Simulation summary

With r2SCAN, we obtain for Ir1 Mg3 Pt2 (P4/mmm, no. 123) a nearest-neighbour bond length d(Mg–Ir) of 2.67 Å and a nearest-neighbour bond length d(Mg–Pt) of 2.71 Å.